DFT results

Compound, Symmetry, Method, Result
Li3Cr2O5, "C2/m, No. 12", r²SCAN+U, cell volume V 341.6 Å³; number of atoms in the cell 40
awaruite (FeNi3), -, EAM (force field), conventional cell volume 41.47 Å³; number of atoms in the cell 4
GdAuSn, "P63mc, No. 186", r²SCAN, volume of the conventional unit cell 143.6 Å³; number of formula units Z 2; volume per atom 23.93 Å³
Ba2FePbF6, "P4/mmm, No. 123", GGA-PBEsol, unit cell volume 189.9 Å³; number of formula units Z 1